DFT (r2SCAN) gives Na3UNp2S6 (C2/m) a mean Bader charge (Na) of 0.87 e, a mean Bader charge (U) of 1.94 e, a mean Bader charge (Np) of 1.85 e and a mean Bader charge (S) of -1.38 e.
DFT (r2SCAN) predicts that DyPd2Ge (Pnma) has a mean Bader charge (Dy) of 1.67 e, a mean Bader charge (Pd) of -0.76 e and a mean Bader charge (Ge) of -0.16 e.
DFT (r2SCAN) gives RhPd7Pt4 (P-3m1) a mean Bader charge (Rh) of 0.07 e, a mean Bader charge (Pd) of 0.05 e and a mean Bader charge (Pt) of -0.11 e.
DFT (r2SCAN) gives La2Pt9Ga16 (Immm) a mean Bader charge (La) of 1.63 e, a mean Bader charge (Pt) of -1.35 e and a mean Bader charge (Ga) of 0.56 e.
DFT (r2SCAN) gives La6IrIn3 (Pnnm) a mean Bader charge (La) of 1.13 e, a mean Bader charge (Ir) of -2.21 e and a mean Bader charge (In) of -1.52 e.
DFT (r2SCAN) predicts that V4AuC2S (P-6m2) has a mean Bader charge (V) of 1.41 e, a mean Bader charge (Au) of -0.88 e, a mean Bader charge (C) of -1.80 e and a mean Bader charge (S) of -1.15 e.
r2SCAN+rVV10 predicts that YZnCl5 (C2/c) has a mean Bader charge (Y) of 2.20 e, a mean Bader charge (Zn) of 1.20 e and a mean Bader charge (Cl) of -0.68 e.
r2SCAN+rVV10 gives AgAsS3 (Pnma) a mean Bader charge (Ag) of 0.43 e, a mean Bader charge (As) of 0.82 e and a mean Bader charge (S) of -0.42 e.
r2SCAN+rVV10 gives Cs4TlCa3Br12 (Im-3m) a mean Bader charge (Cs) of 0.88 e, a mean Bader charge (Tl) of 0.93 e, a mean Bader charge (Ca) of 1.55 e and a mean Bader charge (Br) of -0.76 e.
r2SCAN+U gives CaTiF5 (P21/c) a mean Bader charge (Ca) of 1.71 e, a mean Bader charge (Ti) of 2.22 e and a mean Bader charge (F) of -0.79 e.
DFT (r2SCAN) gives L10 MnGa (P4/mmm) a mean Bader charge (Mn) of 0.33 e and a mean Bader charge (Ga) of -0.33 e.
DFT (r2SCAN) predicts that RhIrGa4 (I41/amd) has a mean Bader charge (Rh) of -1.06 e, a mean Bader charge (Ir) of -1.37 e and a mean Bader charge (Ga) of 0.61 e.